- amorphous In42Zn35Ga23 oxide: r2SCAN+rVV10 (remark: a learned potential made the glass) 300 K min. thermal conductivity (Cahill-Pohl) 0.92 W/m-K, Cahill-Pohl minimum thermal conductivity at high temperature 1.0 W/m-K, longitudinal sound velocity v<sub>l</sub> 5.00 km/s, shear wave speed 2.49 km/s
- amorphous 56SnO<sub>2</sub>-32.1ZnO-8.3ZrO<sub>2</sub>-3.6In<sub>2</sub>O<sub>3</sub> (mol%): r2SCAN+rVV10 (remark: a learned potential made the glass) 300 K min. thermal conductivity (Cahill-Pohl) 0.94 W/m-K, Cahill-Pohl minimum thermal conductivity at high temperature 1.1 W/m-K, longitudinal sound velocity v<sub>l</sub> 5.12 km/s, shear wave speed 2.57 km/s
- amorphous 77.3SnO<sub>2</sub>·17.8In<sub>2</sub>O<sub>3</sub>·4.9Ga<sub>2</sub>O<sub>3</sub>: r2SCAN+rVV10 (remark: a learned potential made the glass) 300 K min. thermal conductivity (Cahill-Pohl) 0.96 W/m-K, Cahill-Pohl minimum thermal conductivity at high temperature 1.1 W/m-K, longitudinal sound velocity v<sub>l</sub> 5.25 km/s, shear wave speed 2.67 km/s
- amorphous 62TiO<sub>2</sub>-38PbO (mol%): r2SCAN+rVV10 (remark: a learned potential made the glass) 300 K min. thermal conductivity (Cahill-Pohl) 0.70 W/m-K, Cahill-Pohl minimum thermal conductivity at high temperature 0.75 W/m-K, longitudinal sound velocity v<sub>l</sub> 3.91 km/s, shear wave speed 2.02 km/s
- amorphous Ge13Ga7Te80: r2SCAN+rVV10 (remark: a learned potential made the glass; its conductivities tend to be high) 300 K min. thermal conductivity (Cahill-Pohl) 0.24 W/m-K, Cahill-Pohl minimum thermal conductivity at high temperature 0.24 W/m-K, longitudinal sound velocity v<sub>l</sub> 2.25 km/s, shear wave speed 1.22 km/s
- amorphous La30Zr29Al24Hf17 oxide: r2SCAN+rVV10 (remark: a learned potential made the glass) 300 K min. thermal conductivity (Cahill-Pohl) 0.96 W/m-K, Cahill-Pohl minimum thermal conductivity at high temperature 1.1 W/m-K, longitudinal sound velocity v<sub>l</sub> 5.34 km/s, shear wave speed 2.83 km/s
- amorphous 31In<sub>2</sub>O<sub>3</sub>·27.8Ga<sub>2</sub>O<sub>3</sub>·41.3ZnO: r2SCAN+rVV10 (remark: a learned potential made the glass) 300 K min. thermal conductivity (Cahill-Pohl) 0.94 W/m-K, Cahill-Pohl minimum thermal conductivity at high temperature 1.1 W/m-K, longitudinal sound velocity v<sub>l</sub> 5.05 km/s, shear wave speed 2.55 km/s
- amorphous Sb<sub>36</sub>Te<sub>34</sub>Se<sub>30</sub>: r2SCAN+rVV10 (remark: a learned potential made the glass; its conductivities tend to be high) 300 K min. thermal conductivity (Cahill-Pohl) 0.24 W/m-K, Cahill-Pohl minimum thermal conductivity at high temperature 0.25 W/m-K, longitudinal sound velocity v<sub>l</sub> 2.24 km/s, shear wave speed 1.15 km/s